Calculated properties

crystal & symmetry & theory & remark & result \\
\hline
monoclinic AlLiO$_8$Se$_2$ & C2/m, no. 12 & rMS-RPBEl & doubtful: it relaxed to a cell whose proportions differ from the given one's by over 8% & unit cell volume 324.2 Å³; number of atoms in the cell 24 \\
La2AlTe & Cmcm & r2SCAN meta-GGA & - & unit cell volume 519.8 Å³; number of atoms in the cell 16; volume per atom 32.49 Å³ \\
tetragonal Al$_2$AsP & P-4m2, no. 115 & MACE-MPA-0 (machine-learned potential) & - & unit cell volume 87.77 Å³; number of atoms in the cell 4 \\
cubic Fe$_3$In & Pm-3n, no. 223 & PET-OMat-S (machine-learned potential) & - & unit cell volume 112.1 Å³; number of atoms in the cell 8 \\
orthorhombic AlRuTaTi & Pmmm, no. 47 & r2SCAN+SOC & - & unit cell volume 61.79 Å³; number of formula units Z 1; volume per atom 15.45 Å³ \\
cubic IrMgNbNi & F-43m, no. 216 & r2SCAN meta-GGA & - & unit cell volume (Z = 4) 238.1 Å³ \\
cubic OSc$_2$Y$_6$ & Fm-3m, no. 225 & LAK & - & unit cell volume 1030 Å³; number of formula units Z 4; volume per atom 28.60 Å³ \\
cubic HgMg$_2$Sn & Fm-3m, no. 225 & HSE06 hybrid DFT & - & unit cell volume 361.9 Å³; number of formula units Z 4 \\
Cu2Ga & P-62m & r2SCAN meta-GGA & - & unit cell volume (9 atoms) 113.0 Å³ \\
Cu2SiO3 & Cmc21 & SevenNet-0 (machine-learned potential) & - & unit cell volume 308.2 Å³; number of atoms in the cell 24 \\
hexagonal CsF$_4$Mn & P-62m, no. 189 & r2SCAN+U & - & unit cell volume 314.3 Å³; number of formula units Z 3 \\
monoclinic AgAu$_3$LaLi$_3$ & Cm, no. 8 & PET-MAD-S 1.6 (machine-learned potential) & - & unit cell volume (Z = 2) 299.5 Å³ \\